Calculated properties

Ca4InMg6Zn3 (P1, No. 1) was studied in GGA-PBEsol, where its unit cell volume (Z = 1) equals 342.3 Å³.
Within r²SCAN, As2SrZn2 (P-3m1, No. 164) is found to have a unit cell volume (Z = 1) of 111.9 Å³.
Within PBE+D3, B2 RuAl (Pm-3m) is found to have a unit cell volume of 26.28 Å³ and a number of formula units Z of 1.
Within r²SCAN, SrHgCdF6 (P3m1) is found to have a unit cell volume of 130.0 Å³ and a number of formula units Z of 1.